Crystal & Space group & Functional & Result & expt. \\
\hline
Mg$_3$PtAu & No. 69 & r2SCAN & convex hull distance ΔE$_{hull}$ 37 meV/atom; cohesive energy 3.50 eV per atom; electronic density of states at the Fermi level N(E$_F$) 0.34 per eV per atom; bare linear specific-heat coefficient γ$_b$ 4.05 mJ/(mol K²); density 8.36 g/cm³; spin-orbit-corrected formation energy per atom -0.644 eV per atom & - \\
Na$_2$SO$_3$ (disodium sulfite) & No. 147 & r2SCAN & molar heat capacity at constant volume at 50 K 26.4 J/(mol K); molar heat capacity at constant volume at 100 K 64.8 J/(mol K); molar heat capacity at constant volume at 200 K 97.8 J/(mol K); molar heat capacity at constant volume at 298 K 114.0 J/(mol K); molar heat capacity at constant volume at 600 K 136.2 J/(mol K); molar heat capacity at constant volume at 1000 K 144.0 J/(mol K) & heat capacity = 120.3 J/(mol K) (298 K) \\